formula & space group & case & theory & result \\
\hline
Cu2InGaO4 & P-3m1 & T = 600 K & r2SCAN & wavenumber below which vibrational modes carry 50% of the heat current 62 1/cm; wavenumber below which vibrational modes carry 90% of the heat current 183 1/cm \\
BaAg2BiS4 & I-42m & - & r2SCAN+rVV10 & position of the reflectivity dip 440 nm; R at the reflectance dip 29 % \\
WMo2O6 & P4_2/mnm & - & r2SCAN & maximum local magnetic moment 0.84 μ_B; net magnetization 0.00 T; energy change from FM to the most stable non-FM ordering -48 meV per magnetic atom \\
C22H26CdN8O6 & P-1 & - & r2SCAN+rVV10 & energy above the ground-state hull 274 meV/atom; cohesive energy per atom 4.73 eV atom⁻¹; ρ 1.79 g/cm^3 \\
Sc6Ni16Al7 & Fm-3m & - & r2SCAN & intensity reflection coefficient at 450 nm 50 %; intensity reflection coefficient at 550 nm 54 %; intensity reflection coefficient at 633 nm 60 %; intensity reflection coefficient at 650 nm 61 % \\
Cu3Au-type MnNi3 & - & +0.8% equibiaxial strain in (001) & PBEsol & lowest zone-centre optic mode frequency (negative when imaginary) 215.2 1/cm \\
LaPd3(111) [Pm-3m] grown on Pt2Ge(11-21) [P-62m] & - & - & r2SCAN+rVV10 & separation work 2.73 J m-2; shortest interfacial contact distance 2.48 Å; contact potential -1.79 eV \\
C17H14N2O4 & P-1 & - & r2SCAN+rVV10 shifted to the HSE06 gap & calculated blueshift of the absorption onset from the bandgap 0.01 eV; direct absorption onset at α = 10 μm⁻¹ 3.32 eV; direct optical absorption coefficient α at λ = 589 nm 0.00 per μm; maximum theoretical PV efficiency for a 0.5-micrometer-thick absorber (direct absorption only) 3.0 % \\